Simulation summary

Mo2V3B6 [Cmmm]; DFT-r2SCAN; unit-cell volume 201.3 Å³; number of formula units Z 2
W2MgCaO8 [P21/c]; PBE0; unit-cell volume (24 atoms) 368.6 Å³; volume per atom 15.36 Å³
spinel cadmium chromium selenide; DFT-PBEsol; volume of the conventional unit cell 1219 Å³; number of atoms in the cell 56
Pd5TiGe [P4/mmm]; DFT-r2SCAN; unit cell volume 107.8 Å³; number of atoms in the cell 7
Sc2GeTe [R-3m]; DFT-HSE06; unit cell volume (hexagonal axes, Z = 3) 279.4 Å³
Sb2S2Se [R-3m]; r2SCAN+D3(BJ); volume of the unit cell (hexagonal axes) 378.0 Å³; number of formula units Z 3
ZnAlSbTe [I212121]; DFT-r2SCAN; cell volume 466.1 Å³; number of atoms in the cell 16
BaCo6As4 [I4/mmm]; DFT-r2SCAN; conventional cell volume (Z = 2) 342.3 Å³
Bi2PbPo4 [R-3m]; DFT (LDA); unit cell volume (hexagonal axes) 733.7 Å³; number of formula units Z 3; volume per atom 34.94 Å³
tantalum oxytrifluoride [P-4]; r2SCAN+rVV10; unit-cell volume 260.6 Å³; number of formula units Z 4
NbTaO5 [Pm]; DFT (LDA); cell volume (7 atoms) 94.81 Å³; volume per atom 13.54 Å³
ordered Pt2Al1.5In1.5 [Cm]; DFT-r2SCAN; unit cell volume (20 atoms) 358.6 Å³
CrMoN2 [P-3m1]; PET-OMat-S (machine-learned potential); unit cell volume 37.01 Å³; number of formula units Z 1; volume per atom 9.252 Å³
CrTiHf3N4 [Cm]; DFT-PBEsol; cell volume (Z = 2) 203.9 Å³
GaLaBr6 [P2]; DFT-HSE06; cell volume 298.3 Å³; number of atoms in the cell 8
Zn6PdRh7Te [Pmm2]; DFT-r2SCAN; unit-cell volume 215.1 Å³; number of formula units Z 1